compound	symmetry	method	remark	result
caesium iodate (CsIO3)	#160	GGA-PBE	-	volume of the conventional unit cell (hexagonal axes, 15 atoms) 332.6 Å³
ordered Si0.5Ge0.3Sn0.2	#8	MACE-MPA-0 (machine-learned potential)	-	volume of the conventional unit cell 475.5 Å³; number of atoms in the cell 20; volume per atom 23.78 Å³
RhTeBr	P3m1	LDA	-	volume of the conventional unit cell 70.36 Å³; number of formula units Z 1
titanium ruthenium zinc silicide (TiRuZnSi)	#216	r²SCAN	-	volume of the conventional unit cell 216.6 Å³; number of atoms in the cell 16
CuO7P2Zn	#2	r²SCAN	-	volume of the conventional unit cell 246.2 Å³; number of formula units Z 2; volume per atom 11.19 Å³
LuTaC2	R-3m	r2SCAN+SOC	-	volume of the conventional unit cell (hexagonal axes) 148.8 Å³; number of atoms in the cell 12
palladium (Pd)	#227	CHGNet 0.3.0 (machine-learned potential)	-	volume of the conventional unit cell 395.6 Å³; number of atoms in the cell 24; volume per atom 16.48 Å³
Hg5MnSe2Te4	#156	GGA-PBEsol	not the ground state	volume of the conventional unit cell 381.5 Å³; number of atoms in the cell 12
yttrium zirconium nitride (Y3ZrN4)	#65	r2SCAN+rVV10	-	volume of the conventional unit cell 219.8 Å³; number of formula units Z 2; volume per atom 13.74 Å³
mercury arsenide (HgAs2)	#98	r²SCAN	-	volume of the conventional unit cell (Z = 4) 312.1 Å³
chalcopyrite silver indium ditelluride	-	AM05	-	volume of the conventional unit cell 544.9 Å³; number of atoms in the cell 16; volume per atom 34.06 Å³
CoPd intermetallic	#187	GGA-PBEsol	-	volume of the conventional unit cell 25.51 Å³; number of atoms in the cell 2; volume per atom 12.75 Å³